At the r2SCAN level, Sc₆MgS₈ (P6₃mc) shows a ΔH_f of -2.10 eV per atom.

According to PBEsol, ordered Al₀.₂₅Ga₀.₇₅N (P4̄3m) has a ΔH_f of -0.84 eV per atom.